{"formula": "TaNb2HfC3", "sg": "R3m", "xc": "DFT-PBE", "conventional cell volume (hexagonal axes, 21 atoms) [Å³]": 270.4}
{"formula": "VRuIr2O8", "sg": "Immm", "xc": "DFT (r2SCAN)", "conventional cell volume [Å³]": 249.8, "number of atoms in the cell": 24}
{"formula": "orthorhombic AgInS2", "xc": "r2SCAN+rVV10", "conventional cell volume [Å³]": 388.3, "number of atoms in the cell": 16}
{"formula": "K3Fe2Br8", "sg": "P-1", "xc": "r2SCAN+U+rVV10", "conventional cell volume [Å³]": 429.0, "number of atoms in the cell": 13}
{"formula": "MgBeSe2", "sg": "I-42d", "xc": "r2SCAN+rVV10", "conventional cell volume (16 atoms) [Å³]": 338.2}
{"formula": "Y2TiN2", "sg": "P6_3/mmc", "xc": "DFT (r2SCAN)", "conventional cell volume (Z = 2) [Å³]": 165.4}
{"formula": "ordered BaZn2Al0.5Ga0.5In", "sg": "Amm2", "xc": "DFT (r2SCAN)", "conventional cell volume (20 atoms) [Å³]": 479.7, "volume per atom [Å³]": 23.99}
{"formula": "brookite TiO2", "xc": "Buckingham (force field)", "conventional cell volume (24 atoms) [Å³]": 253.6}
{"formula": "Cd2TeSe", "sg": "P-4m2", "xc": "DFT (r2SCAN)", "conventional cell volume [Å³]": 127.8, "number of formula units Z": 1, "volume per atom [Å³]": 31.95}
{"formula": "Ba2PdO4", "sg": "Cmmm", "xc": "DFT (r2SCAN)", "conventional cell volume [Å³]": 272.1, "number of atoms in the cell": 14}
{"formula": "TiWSi4", "sg": "P4/nmm", "xc": "DFT-PBEsol", "conventional cell volume [Å³]": 163.4, "number of atoms in the cell": 12}
{"formula": "HfMn4In", "sg": "F-43m", "xc": "DFT (r2SCAN)", "conventional cell volume [Å³]": 385.7, "number of formula units Z": 4}
{"formula": "ordered CaSnSe1.5S0.5", "sg": "I4/mmm", "xc": "PET-MAD-S 1.6+D3(BJ) (machine-learned potential)", "conventional cell volume (16 atoms) [Å³]": 410.9}
{"formula": "Pb3CdTe4", "sg": "P4/mmm", "xc": "vdW-DF", "conventional cell volume [Å³]": 293.4, "number of formula units Z": 1}
{"formula": "La2Re4AlSi3C2", "sg": "P4mm", "xc": "DFT (r2SCAN)", "conventional cell volume (12 atoms) [Å³]": 191.4}
{"formula": "BaAg2Au3", "sg": "Cmcm", "xc": "DFT (r2SCAN)", "conventional cell volume [Å³]": 569.8, "number of atoms in the cell": 24}